{"compound": "Rh6MnCr", "space_group": "P-6m2", "method": "r2SCAN", "volume of the conventional unit cell (8 atoms) [Å³]": 108.9}
{"compound": "TaMnN", "space_group": "P4/nmm", "method": "r2SCAN", "volume of the conventional unit cell [Å³]": 69.48, "number of atoms in the cell": 6, "volume per atom [Å³]": 11.58}
{"compound": "Rb2AuCuTe2", "space_group": "C2/m", "method": "LDA", "volume of the conventional unit cell [Å³]": 402.9, "number of atoms in the cell": 12}
{"compound": "orthorhombic lanthanum titanium trioxide", "method": "r2SCAN", "volume of the conventional unit cell (20 atoms) [Å³]": 248.8}
{"compound": "Ga4Ti2Ca", "space_group": "I4/mmm", "method": "vdW-DF3-opt2", "volume of the conventional unit cell [Å³]": 245.2, "number of atoms in the cell": 14}
{"compound": "Nb4TeS", "space_group": "Imma", "method": "rVV10", "volume of the conventional unit cell [Å³]": 509.2, "number of formula units Z": 4}
{"compound": "strontium zirconate", "space_group": "R-3c", "method": "WC", "volume of the conventional unit cell (hexagonal axes, 30 atoms) [Å³]": 415.0, "volume per atom [Å³]": 13.83}
{"compound": "SnCdS2", "space_group": "P4mm", "method": "LDA", "volume of the conventional unit cell (Z = 1) [Å³]": 90.35}
{"compound": "Hg4MgSSe4", "space_group": "Imm2", "method": "PBE+D3(BJ)", "remark": "doubtful: the cell isn't fully relaxed", "volume of the conventional unit cell [Å³]": 565.9, "number of formula units Z": 2}
{"compound": "TeSe4", "space_group": "Cc", "method": "rev-vdW-DF2", "volume of the conventional unit cell [Å³]": 618.2, "number of formula units Z": 4}
{"compound": "CuNiO2", "space_group": "P4/mmm", "method": "LDA", "remark": "doubtful", "volume of the conventional unit cell (4 atoms) [Å³]": 34.36}
{"compound": "SiGe", "space_group": "Pmm2", "method": "PBE", "volume of the conventional unit cell [Å³]": 175.4, "number of atoms in the cell": 8, "volume per atom [Å³]": 21.92}
{"compound": "Al2NP", "space_group": "P-4m2", "method": "PET-OMAD-S (machine-learned potential)", "volume of the conventional unit cell (4 atoms) [Å³]": 59.10}
{"compound": "NiPtFeMn", "space_group": "P4mm", "method": "MACE-MPA-0 (machine-learned potential)", "volume of the conventional unit cell [Å³]": 53.35, "number of atoms in the cell": 4, "volume per atom [Å³]": 13.34}
{"compound": "Rh2Al3", "space_group": "P-3m1", "method": "AM05", "volume of the conventional unit cell (Z = 1) [Å³]": 76.38}
{"compound": "t-hafnium oxide", "method": "r2SCAN", "volume of the conventional unit cell (6 atoms) [Å³]": 66.56, "volume per atom [Å³]": 11.09}